First-principles data

compound & symmetry & functional & magnetic moment [μB per formula unit] \\
\hline
Ba2FeCu3As4 & P42/mcm & r²SCAN & 3.42 \\